PBEsol predicts that GaInB$_{2}$N$_{3}$Sb in Cm has a cell volume (Z = 2) of 254.0 Å³.
PBE predicts that Cu$_{3}$Pt in Pmmm has a unit cell volume of 51.72 Å³, a number of atoms in the cell of 4 and a volume per atom of 12.93 Å³.
r²SCAN+D3(BJ)-ATM gives TaCsOCl$_{4}$ in C2 a volume of the unit cell of 366.4 Å³, a number of atoms in the cell of 14 and a volume per atom of 26.17 Å³.
r²SCAN+rVV10 gives TiS$_{5}$ in Cmcm a unit cell volume of 487.4 Å³ and a number of formula units Z of 4.
PBEsol predicts that TiTe in Pnma has a unit-cell volume (8 atoms) of 164.8 Å³ and a volume per atom of 20.60 Å³.
r²SCAN+rVV10 gives rubidium tetrafluoroaluminate in P4/mbm a unit-cell volume (12 atoms) of 160.9 Å³ and a volume per atom of 13.41 Å³.
PBEsol gives NiIrMn$_{6}$N$_{2}$ in P4/mmm a unit-cell volume (Z = 1) of 100.6 Å³ and a volume per atom of 10.06 Å³.
r²SCAN+D3(BJ)-ATM gives Au$_{2}$CaSiSTe$_{3}$ in Cm a volume of the unit cell of 443.1 Å³ and a number of atoms in the cell of 16.
PBEsol predicts that TiNbC in P3m1 has a unit cell volume (3 atoms) of 39.88 Å³ and a volume per atom of 13.29 Å³.
MACE-MPA-0 (machine-learned potential) predicts that Lu$_{2}$MgO$_{4}$ in I4/mmm has a volume of the unit cell of 161.6 Å³, a number of formula units Z of 2 and a volume per atom of 11.54 Å³.
PBEsol gives OsSiS in Pmn21 a unit cell volume (Z = 2) of 89.76 Å³ and a volume per atom of 14.96 Å³.
LDA predicts that CdLiRbSe$_{2}$ in I$\bar{4}$m2 has a unit cell volume of 247.9 Å³ and a number of formula units Z of 2.
r2SCAN predicts that CuCo$_{2}$Ti$_{8}$C$_{8}$ in Cmme has a cell volume V (Z = 4) of 794.2 Å³.
PET-OMAD-S+D3(BJ) (machine-learned potential) gives C$_{5}$H$_{5}$FIN in P2$_{1}$/m a unit cell volume (26 atoms) of 336.7 Å³ and a volume per atom of 12.95 Å³.
optB86b-vdW predicts that cubic barium fluoride has a unit-cell volume (Z = 4) of 236.4 Å³ and a volume per atom of 19.70 Å³.
PET-OMat-S (machine-learned potential) gives W$_{4}$Ta$_{3}$ in I4/mmm a cell volume V of 237.2 Å³ and a number of formula units Z of 2.
r2SCAN gives Al$_{4}$ZnNi in I4$_{1}$/amd a unit cell volume of 384.0 Å³ and a number of atoms in the cell of 24.
r2SCAN gives Cu$_{8}$K$_{3}$Se$_{6}$ in C2/m a volume of the unit cell of 688.5 Å³ and a number of formula units Z of 2.
PBEsol predicts that Al3InAsSb3 in Pm has a cell volume V of 230.2 Å³ and a number of formula units Z of 1.
r²SCAN+rVV10 gives Ca(NH2)2 in P21/c a unit cell volume (Z = 4) of 262.6 Å³.
PET-OMAD-S (machine-learned potential) gives ZrSi$_{7}$C$_{8}$ in P3m1 a unit cell volume (16 atoms) of 176.4 Å³.
PBEsol predicts that Pt2GeSi in Pmn21 has a volume of the conventional unit cell of 123.8 Å³ and a number of formula units Z of 2.
PET-OMAD-S (machine-learned potential) predicts that In$_{3}$N$_{2}$As in I$\bar{4}$m2 has a cell volume of 229.5 Å³, a number of atoms in the cell of 12 and a volume per atom of 19.13 Å³.
PBEsol gives Ta$_{2}$ZrN$_{2}$ in P6$_{3}$/mmc a volume of the conventional unit cell of 126.0 Å³ and a number of formula units Z of 2.